Q: What does PBEsol+D3 give for In2GaAlP4 (indium gallium aluminum phosphide) (R3m)?
A: The unit cell volume (hexagonal axes) is 546.5 Å³, the number of formula units Z is 3 and the volume per atom is 22.77 Å³.

Q: What does r²SCAN give for MnFe2B4 (manganese iron boride) (Immm)?
A: The unit cell volume (14 atoms) is 111.0 Å³.

Q: What does GGA-PBEsol give for PbSnSSe (R3m)?
A: The unit cell volume (hexagonal axes) is 311.4 Å³, the number of formula units Z is 3 and the volume per atom is 25.95 Å³.

Task: estimate the r²SCAN result for CsTl7 intermetallic (R-3m).
Answer: unit cell volume (hexagonal axes, 48 atoms) 1686 Å³ and volume per atom 35.13 Å³

Q: What does r²SCAN give for MgAl3 intermetallic (P4/mmm)?
A: The unit cell volume (Z = 1) is 69.36 Å³.

Q: What does r²SCAN give for Na2Ni3S4 (sodium nickel sulfide) (R-3m)?
A: The unit cell volume (hexagonal axes, 27 atoms) is 518.9 Å³.

Q: What does r2SCAN+rVV10 give for Be(BF4)F (C2)?
A: The unit cell volume is 361.5 Å³ and the number of atoms in the cell is 28.

Q: What does r²SCAN give for β-LiAl?
A: The unit cell volume is 254.9 Å³, the number of atoms in the cell is 16 and the volume per atom is 15.93 Å³.

Task: estimate the SevenNet-l3i5+D3(BJ) (machine-learned potential) result for Mg2Ga2O5 (P21/m).
Answer: unit cell volume 216.3 Å³ and number of formula units Z 2

Q: What does r2SCAN+rVV10 give for Tl2(SeO3)3 (P21/c)?
A: The unit cell volume is 849.5 Å³ and the number of formula units Z is 4.

Q: What does r²SCAN give for Cs3BaI5 (cesium barium iodide) (Cm)?
A: The unit cell volume (Z = 2) is 959.0 Å³.

Task: estimate the PET-OMat-S (machine-learned potential) result for Na2Se (sodium selenide) (Fdd2).
Answer: unit cell volume 621.9 Å³, number of formula units Z 8 and volume per atom 25.91 Å³

Task: estimate the r²SCAN result for CsInF3 (cesium indium fluoride) (Fm-3m).
Answer: unit cell volume (Z = 8) 828.0 Å³ and volume per atom 20.70 Å³

Q: What does r²SCAN give for zinc-blende MnO?
A: The unit cell volume is 108.5 Å³ and the number of formula units Z is 4.

Task: estimate the r²SCAN result for LiAgAl2 intermetallic (P4/mmm).
Answer: unit cell volume (Z = 1) 62.51 Å³

Task: estimate the GGA-PBE result for Mg2ZnO3 (magnesium zinc oxide) (P-3m1).
Answer: unit cell volume 59.21 Å³, number of atoms in the cell 6 and volume per atom 9.868 Å³

Task: estimate the r²SCAN result for CoNiGa3 intermetallic (P3m1).
Answer: unit cell volume 67.35 Å³ and number of formula units Z 1

Task: estimate the r²SCAN result for Ti2IrAg2 intermetallic (I4/mmm).
Answer: unit cell volume (10 atoms) 163.2 Å³

Task: estimate the MACE-MPA-0 (machine-learned potential) result for PbSn2TeSe2 (I4/mmm).
Answer: unit cell volume 366.4 Å³ and number of formula units Z 2

Task: estimate the LDA result for La3Ti2N3O4 (I-4m2).
Answer: unit cell volume (Z = 2) 308.1 Å³

Q: What does r²SCAN give for Zr2O (zirconium oxide) (P63/mmc)?
A: The unit cell volume is 97.56 Å³, the number of atoms in the cell is 6 and the volume per atom is 16.26 Å³.

Q: What does r2SCAN+rVV10 give for Ag4Au5Cu intermetallic (P2/m)?
A: The unit cell volume is 165.3 Å³ and the number of atoms in the cell is 10.

Q: What does GGA-PBEsol give for RhPt intermetallic (R-3m)?
A: The unit cell volume (hexagonal axes, 12 atoms) is 171.5 Å³ and the volume per atom is 14.29 Å³.

Q: What does HSE06+D3 give for In2Te2S3 (C2/m)?
A: The unit cell volume (14 atoms) is 408.6 Å³.